DFT results

La2Au4Sn3Ge (P-4m2) / r2SCAN meta-GGA / conventional cell volume (10 atoms) 237.3 Å³ / volume per atom 23.73 Å³
RbB3C5 (Amm2) / DFT (PBEsol) / volume of the unit cell (18 atoms) 267.5 Å³
La4NiIn3 (Pmm2) / r2SCAN meta-GGA / unit cell volume (8 atoms) 242.9 Å³
HfIr2Be3 (P6/mmm) / DFT (PBE) / unit cell volume 78.30 Å³ / number of atoms in the cell 6
D022 hafnium trialuminide / r2SCAN+rVV10 / volume of the conventional unit cell 135.4 Å³ / number of formula units Z 2
ZrTi3P2Se4 (Pm) / rVV10 / unit cell volume 204.7 Å³ / number of formula units Z 1
CaAg2GeS4 (I222) / r2SCAN meta-GGA / unit-cell volume 349.8 Å³ / number of formula units Z 2 / volume per atom 21.87 Å³
Ag2AlGaS2Te2 (P1) / HSE06 hybrid DFT / unit cell volume 206.5 Å³ / number of formula units Z 1 / volume per atom 25.82 Å³
YRh3As2 (C2/m) / r2SCAN meta-GGA / conventional cell volume 600.5 Å³ / number of formula units Z 6
TiZn (R-3m) / DFT (PBEsol) / volume of the unit cell (hexagonal axes, Z = 3) 90.89 Å³
HoFe3Zn2 (P6/mmm) / PET-OMat-S (machine-learned potential) / volume of the unit cell (6 atoms) 90.92 Å³
MgGaPd2 (Fm-3m) / BEEF-vdW / cell volume (Z = 4) 251.0 Å³
IrNi3SiGe3 (Pm) / MACE-MPA-0 (machine-learned potential) / unit cell volume 111.3 Å³ / number of atoms in the cell 8 / volume per atom 13.92 Å³
MgAg2GeO4 (I-4) / MACE-MPA-0 (machine-learned potential) / unit-cell volume (16 atoms) 231.8 Å³
BaAg2SiSeS3 (Cm) / r2SCAN+D3(BJ) / cell volume V (16 atoms) 372.8 Å³ / volume per atom 23.30 Å³
Cs2MgGeTe2Se2 (C2) / HSE06+D3 / unit cell volume 573.0 Å³ / number of atoms in the cell 16